Computed values

With r²SCAN, we obtain for intermetallic Ni3Ir2Cu [Fddd, no. 70] a net magnetization of 0.4 μB per atom.